* HgCdTe2 in Pnma, at 300 K: r²SCAN+rVV10 intragrain lattice thermal conductivity along a for a grain size of 100 nm 0.20 W/(m K), lattice thermal conductivity along the b axis within a single 100 nm grain 0.63 W/(m K), grain-interior phonon thermal conductivity parallel to c at 100 nm grain size 0.17 W/(m K)